DFT results

Ti6Mn23 in Fm-3m, No. 225
functional: r2SCAN
crystallographic density D_x: 6.18 g/cm3
cohesive energy per atom: 3.54 eV/atom
electronic DOS g(E_F): 0.94 per eV per atom

Ge45Sb25Te30 glass (at.%)
functional: r2SCAN+rVV10
remark: a learned potential made the glass
mass density ρ_m: 5.60 g/cm3

Ta6CN5 in P-31m
functional: r2SCAN
crystallographic density D_x: 15.17 g/cm3
mean NN distance: 2.204 Å
a-axis length: 5.148 Å
lattice constant c: 5.569 Å
⟨d⟩ from the Ta site to its 6 NNs: 2.210 Å

Mn6Ge2B in P-62m
functional: r2SCAN
crystallographic density D_x: 7.01 g/cm3

SrSc2SiO6 in P4/nmm, No. 129
functional: r2SCAN
crystallographic density D_x: 4.65 g/cm3
energy relative to the most stable decomposition products: 323 meV per atom
cohesive energy per atom: 6.40 eV/atom

ZrFe4Al8 in I4/mmm, No. 139
functional: r2SCAN
crystallographic density D_x: 4.82 g/cm3
energy relative to the most stable decomposition products: -30 meV per atom
cohesive energy per atom: 4.47 eV/atom
electronic DOS g(E_F): 0.42 per eV per atom

chalcopyrite CaGeN2
functional: r2SCAN
crystallographic density D_x: 4.45 g/cm3
energy relative to the most stable decomposition products: 7 meV per atom
cohesive energy per atom: 4.68 eV/atom

K3EuSi2O7 in P63/mmc, No. 194
functional: r2SCAN
crystallographic density D_x: 3.46 g/cm3
expt.: K3EuSi2O7 (type A): density 3.41 g/cm³ (single crystal)

TiV5Cr6 in Immm, No. 71
functional: r2SCAN
crystallographic density D_x: 6.43 g/cm3

LaAu9Zn3 in C2/m, No. 12
functional: r2SCAN
crystallographic density D_x: 14.8 g/cm3

K2Pr4O2Cl9 in P21/m
functional: r2SCAN+rVV10
crystallographic density D_x: 3.81 g/cm3

CdCN2 in R-3m
functional: r2SCAN+D4
crystallographic density D_x: 4.85 g/cm3
energy relative to the most stable decomposition products: -31 meV per atom

fluorite-type BaBr2
functional: r2SCAN+D3(BJ)
crystallographic density D_x: 4.359 g/cm3
mean NN distance: 3.325 Å
Br–neighbour distance averaged over the 4 closest atoms: 3.325 Å
expt.: BaBr2 (Pnma): density 4.78 g/cm³ (298 K)

Ca7MgZr8(BO3)16 in R-3, No. 148
functional: PBE0
crystallographic density D_x: 3.67 g/cm3
energy relative to the most stable decomposition products: 18 meV per atom

Cs3Li2MgPSeS in Pmn21, No. 31
functional: rev-vdW-DF2
crystallographic density D_x: 3.87 g/cm3
energy relative to the most stable decomposition products: 33 meV per atom

V15Mn in Cmmm, No. 65
functional: r2SCAN
crystallographic density D_x: 6.46 g/cm3